Calculated properties

[r2SCAN meta-GGA] Yb2GeS4 (P21/m, no. 11): calculated smallest direct gap = 0.11 eV, bandgap calculated with spin–orbit coupling (SOC) = 0.00 eV